formula; space group; functional; remark; magnetic moment [μB/formula unit]
MnRh2Cd4; P4/mmm; LDA; -; 0.00
orthorhombic Au₂CsAs; Cmcm; r2SCAN; -; 0.00
Sr5Ti5O13; P-1; r2SCAN+U; -; 0.00
triclinic TcMoNa₂O₆; P-1; r2SCAN; -; 0.00
monoclinic FeO₂Br; C2/m; PBEsol; -; 0.00
Ag8VS6; Pmn21; r2SCAN; -; 1.00
RbCaAs; P4/nmm; LDA; -; 0.00
Gd3ScO; Pm-3m; r2SCAN; not the ground state; 24.59
tetragonal Tl₄CsBrF₄; P4mm; r2SCAN+rVV10; -; 0.00
monoclinic FeInNa₂O₄; P2/m; PBEsol; -; 0.00
monoclinic Rh₂Mn₂MgP₄; P2₁/m; r2SCAN; -; 0.00
cubic ReTiSr₂O₆; Fm-3m; r2SCAN; other calculations of this phase find no net moment; 2.06